Compound & Space group & Theory & Remark & Result \\
\hline
OsRhSb5Se & #1 & r²SCAN+rVV10 & - & unit cell volume 388.5 Å³; number of formula units Z 2 \\
intermetallic Fe6IrGa & #166 & DFT (r2SCAN) & - & volume of the unit cell (hexagonal axes) 300.2 Å³; number of atoms in the cell 24 \\
platinum aluminum silicide Pt3Al5Si & #15 & DFT (r2SCAN) & - & conventional cell volume 605.9 Å³; number of formula units Z 4; volume per atom 16.83 Å³ \\
Rb2AgTiF6 & Fm-3m & DFT (PBEsol) & - & unit-cell volume (40 atoms) 658.0 Å³; volume per atom 16.45 Å³ \\
CrB-type NbB & #63 & DFT (LDA) & - & conventional cell volume 88.41 Å³; number of atoms in the cell 8 \\
intermetallic Fe6Co & #139 & EAM (force field) & - & unit cell volume (14 atoms) 162.9 Å³ \\
VWO5 & Amm2 & DFT (PBEsol) & - & unit cell volume (Z = 2) 173.8 Å³; volume per atom 12.42 Å³ \\
Ca3Ag2Si4 & P-62m & DFT (r2SCAN) & - & cell volume 195.5 Å³; number of formula units Z 1 \\
intermetallic Tc5CoIr2 & #38 & DFT (r2SCAN) & - & cell volume V 219.4 Å³; number of formula units Z 2 \\
intermetallic Cr3Ni2 & #123 & MEAM (force field) & - & conventional cell volume (10 atoms) 114.9 Å³ \\
zirconium tin selenide ZrSnSe4 & #44 & rev-vdW-DF2 & - & unit-cell volume 313.9 Å³; number of formula units Z 2 \\
Cs2CrOBr5 & #107 & DFT (r2SCAN) & - & unit cell volume (18 atoms) 606.4 Å³ \\
intermetallic Ni2Ru & #10 & DFT (PBEsol) & - & volume of the unit cell (6 atoms) 68.70 Å³ \\
UPTe & #139 & DFT (r2SCAN) & doubtful & volume of the conventional unit cell (12 atoms) 291.6 Å³ \\
sodium titanium oxide Na4TiO4 & #2 & DFT (r2SCAN) & - & volume of the conventional unit cell (Z = 2) 248.9 Å³ \\
stannite Cu2ZnGeSe4 & - & DFT (LDA) & - & cell volume 331.5 Å³; number of formula units Z 2 \\
Ta2O5 & C2/m & DFT (PBE) & - & conventional cell volume 258.0 Å³; number of atoms in the cell 14; volume per atom 18.43 Å³ \\
intermetallic ScAu4 & #87 & DFT (r2SCAN) & - & unit cell volume 177.1 Å³; number of atoms in the cell 10 \\
copper gallium oxide Cu3GaO6 & #141 & DFT (r2SCAN) & - & cell volume (80 atoms) 832.8 Å³; volume per atom 10.41 Å³ \\
ZnCr2O5 & Cmcm & hybrid DFT (HSE06) & - & cell volume V 342.7 Å³; number of formula units Z 4 \\
Mg2(BO3)(OH) & #4 & r²SCAN+rVV10 & - & cell volume V 191.8 Å³; number of formula units Z 2; volume per atom 11.99 Å³ \\
intermetallic MnNi & #11 & DFT (r2SCAN) & - & volume of the conventional unit cell 396.5 Å³; number of atoms in the cell 32; volume per atom 12.39 Å³ \\
intermetallic MnNiPdAl & #216 & DFT (r2SCAN) & - & unit cell volume 213.4 Å³; number of formula units Z 4 \\
Cs2HgSe2 & I4/mmm & DFT (r2SCAN) & - & volume of the unit cell 482.2 Å³; number of formula units Z 2 \\
mercury zinc telluride Hg2ZnTe3 & #36 & DFT (r2SCAN) & - & unit cell volume 789.6 Å³; number of formula units Z 4; volume per atom 32.90 Å³ \\
scandium cadmium phosphide ScCdP8 & #2 & DFT (PBEsol) & - & cell volume (10 atoms) 194.5 Å³ \\
hafnium iron germanide HfFeGe2 & #55 & DFT (r2SCAN) & - & cell volume V 745.4 Å³; number of formula units Z 12 \\
Au2HgGeTe4 & #121 & mBEEF & - & unit cell volume (16 atoms) 492.7 Å³; volume per atom 30.80 Å³ \\
rubidium platinum tin selenide Rb2PtSnSe4 & #140 & r²SCAN+rVV10 & - & volume of the conventional unit cell (Z = 4) 928.3 Å³ \\
SiGe & #44 & Tersoff (force field) & - & cell volume 181.3 Å³; number of formula units Z 4 \\
AgCuAl2O4 & P-6m2 & DFT (r2SCAN) & - & cell volume 83.62 Å³; number of atoms in the cell 8 \\
intermetallic PdAuCu3 & #15 & PET-MAD-S 1.6 (machine-learned potential) & - & conventional cell volume (20 atoms) 269.1 Å³; volume per atom 13.46 Å³ \\